Within r²SCAN shifted to the HSE06 gap, SrInF5 (space group C2/c, #15) is found to have a 589 nm refractive index for polarization 42° off the c-axis of 1.54, a refractive index at 589 nm in a direction 45° from the a axis of 1.56 and a nb(589 nm) of 1.56.

C11H13N5O4 (space group P21, #4) was studied in r²SCAN+rVV10, where its convex hull distance ΔE_hull equals 263 meV atom⁻¹, its E_coh per atom equals 4.80 eV atom⁻¹ and its density equals 1.60 g/cc.

Within r²SCAN, Sc6TeSe3S2 (space group C2/m, #12) is found to have a zz component of the Te electric-field-gradient tensor in its principal axis system of 5.76 ×10²¹ V/m², a η of the EFG at Te of 0.32, a zz component of the S electric-field-gradient tensor in its principal axis system of -0.73 ×10²¹ V/m², a η of the EFG at S of 0.72, a S quadrupolar coupling magnitude of 1.22 MHz and a S NQR frequency ν_NQR (highest line) of 0.659 MHz.

PdS2 (space group P21/c) was studied in r²SCAN+rVV10, where its zz component of the S electric-field-gradient tensor in its principal axis system equals 18.5 ×10²¹ V/m², its η of the EFG at S equals 0.57, its S quadrupolar coupling magnitude equals 31.0 MHz and its S NQR frequency ν_NQR (highest line) equals 16.3 MHz.